Computed values

Task: estimate the r2SCAN+D3(BJ) result for SiCl₂F₃I (#64).
Answer: cell volume 1262 Å³ and number of atoms in the cell 56